DFT results

| formula | space group | case | theory | total magnetic moment per atom [μ_B/atom] |
|---|---|---|---|---|
| RbTl2MoBr8 | P2/m | - | r2SCAN+U+rVV10 | 0.00 |
| ZrNb2C3 | P63/mmc, No. 194 | - | r²SCAN | 0.00 |
| TlIrCl6 | R-3m, No. 166 | - | r2SCAN+rVV10 | 0.00 |
| Y4Ir3Ge | Pmm2, No. 25 | - | r²SCAN | 0.00 |
| Cr2Pt9Cu | I4/mmm, No. 139 | I4/mmm chemical order, 67% hetero-pairs | vdW-DF2 | 0.36 |
| Y5Si2Sb2 | Cmce | - | r²SCAN | 0.00 |
| C9H16ClCuNO8 | P-1, No. 2 | - | r2SCAN+rVV10 | 0.03 |
| ScGeF7 | P21, No. 4 | - | r2SCAN+rVV10 | 0.00 |